DFT results

AuSc2Si [Amm2] by r²SCAN => principal EFG component V_zz at the Si site -0.86 ×10²¹ V/m², EFG asymmetry parameter η at the Si site 0.60
ScB4 [P4/mbm] by r²SCAN => calculated density 3.12 g/cm^3, decomposition energy (negative if stable) 24 meV/atom, E_coh per atom 6.29 eV/atom, density of states at the Fermi level 0.11 per eV per atom
In2CaBaI6 [R3] by r²SCAN+rVV10 => mean atomic volume 46.0 Å³/atom
TiNpI6 [P-31m] by r²SCAN+U+rVV10 => effective valence band density of states (300 K) 1.3e+20 cm^-3, ΔE to next VB (same spin) 0.17 eV, energy offset to the valence-band maximum of the other spin channel 0.81 eV
Hg2SiGeP4 [I-4] by SCAN0 => calculated minimum direct energy gap 2.384 eV
Pd5CuAg2 [I4/mmm] by r²SCAN => PDOS(E_F) of palladium 4d orbitals per eV per atom of Pd 0.92, PDOS(E_F) of copper 3d orbitals per eV per atom of Cu 0.18, PDOS(E_F) of silver 4d orbitals per eV per atom of Ag 0.16
Zn2PtSr2 [C2/m] by r²SCAN (remark: metallic, and in good metals electrons carry most of the heat) => B/G 2.56, v_l 3.13 km s⁻¹, transverse speed of sound 1.59 km s⁻¹, average sound velocity 1.78 km s⁻¹, T_D 179 K, κ_ph,min 0.40 W m-1 K-1
Pt2Pd2RhFe [Pmc2_1] by r²SCAN => resistivity–mean free path product along the worst axis 15.3 ×10⁻¹⁶ Ω m², current spin polarization 35 %
Sb2OSeS [C2/m], holes by r²SCAN+SOC (remark: The undoped crystal's own electrons and holes change the coefficient by 10 μV/K or more up to 10¹⁸ per cm³ at 900 K, and the second set's often at heavier doping and lower temperature too. Those values hang on the gap, and on giving electrons and holes the same relaxation time. r2SCAN usually makes a gap too narrow. HSE06 gives these bands a gap of 1.57 eV) => Seebeck coefficient at room temperature and a carrier concentration of 1e+18 cm⁻³ 609 μV K⁻¹, Seebeck coefficient at room temperature and a carrier concentration of 1e+19 cm⁻³ 412 μV K⁻¹, Seebeck coefficient at room temperature and a carrier concentration of 1e+20 cm⁻³ 221 μV K⁻¹, Seebeck coefficient at room temperature and a carrier concentration of 1e+21 cm⁻³ 63 μV K⁻¹
InAl2Fe3Co6 [Immm], uniaxially strained by -2.25% along [100] by r²SCAN => mean density of states in a window of roughly ±0.4 eV centred on E_F 0.470 states/eV per atom, DOS spin polarization near E_F -21.53 %, max. atomic spin moment m_s 2.987 Bohr magnetons, strain energy per atom 5.001 meV/atom, applied uniaxial stress (σ > 0 for tension) -6.042 GPa
CV2 [P-3m1], +3.6% shear strain between [0001] and [1-100] by HSE06 (remark: without LO-TO splitting) => top zone-centre optical mode 712 cm^-1
Pt3Ta2Se8 [Pbam], substitutional F on the Se site (F_Se), site multiplicity 4, Wyckoff letter h, frac. coords 0.07 0.37 0.5 by r²SCAN with HSE06 band edges => no. of unpaired electrons for defect charge +1 0.00, no. of unpaired electrons for defect charge 0 1, no. of unpaired electrons for defect charge -1 0.00